DFT results

orthorhombic V₂MoO₈ [Cmm2], +2% strain along [100], no Poisson relaxation
functional: GGA-PBEsol
remark: doubtful
mean high-frequency relative permittivity: 6.494
zero-frequency electronic refractive index (directional average): 2.548